First-principles data

When the CoPt(001)/triclinic HfZrO4(001) [baddeleyite (001)] interface is calculated with r2SCAN+rVV10 (remark: this method failed a lab check: work of separation), the interfacial work of separation is 1.89 J/m^2.

We ran r2SCAN+rVV10 on I4/mmm SrGa4(101) on R-3m GeSb2Te4(0001) (remark: this method failed a lab check: work of separation) and found that its interfacial work of separation is 0.88 J/m^2.

We ran r2SCAN+rVV10 on the Mg(0001)/Ti2N(210) interface and found that its interfacial work of separation is 2.46 J/m^2, its smallest cross-interface atomic separation is 2.20 Å and its contact potential difference V_CPD is -0.238 eV.

When the LaSe(100)/HfO2(001) [Pbca] interface is calculated with r2SCAN+rVV10 (remark: this method failed a lab check: work of separation), the interfacial work of separation is 1.40 J/m^2.

We ran r2SCAN+rVV10 on the BaAl2Te4(100)/NaMgAs(001) interface and found that its interfacial work of separation is 0.19 J/m^2, its smallest cross-interface atomic separation is 3.12 Å and its dipole potential step across the interface is 0.51 eV.

We ran r2SCAN+rVV10 on the Sn(100)/RuO2(100) interface and found that its interfacial work of separation is 1.29 J/m^2, its smallest cross-interface atomic separation is 2.09 Å and its contact potential difference V_CPD is -1.68 eV.

When the hexagonal MoTe2(0001)/Ba2NF(0001) interface is calculated with r2SCAN+rVV10, the interfacial work of separation is 0.387 J/m^2 and the smallest cross-interface atomic separation is 3.04 Å.

When the ZnO(11-20)/LiNbO2(0001) interface is calculated with r2SCAN+rVV10, the interfacial work of separation is 1.37 J/m^2, the smallest cross-interface atomic separation is 1.85 Å and the dipole potential step across the interface is 2.82 eV.

When the RuO2(110)/WN(10-10) interface is calculated with r2SCAN+rVV10, the interfacial work of separation is 1.90 J/m^2, the smallest cross-interface atomic separation is 1.80 Å and the contact potential difference V_CPD is 0.44 eV.

When the Li(110)/V5Si3(101) interface is calculated with r2SCAN+rVV10, the interfacial work of separation is 2.22 J/m^2, the smallest cross-interface atomic separation is 2.43 Å and the contact potential difference V_CPD is -0.937 eV.

We ran r2SCAN+rVV10 on the PtSn(10-11)/AlSb(110) interface (remark: this method failed a lab check: work of separation) and found that its interfacial work of separation is 1.68 J/m^2.

When the InGaAs2(100) [zincblende (110)]/cubic CuI(110) interface is calculated with r2SCAN+rVV10, the interfacial work of separation is 0.91 J/m^2, the min. cross-interface atomic distance is 2.32 Å and the potential energy step across the interfacial dipole layer is -0.05 eV.